DFT results

crystal & space group & method & cohesive energy in the random-phase approximation [eV atom⁻¹] \\
\hline
Heusler SnPd$_2$Sc & Fm$\bar{3}$m & the RPA on formation and cohesion (on r²SCAN's orbitals) & 4.54 \\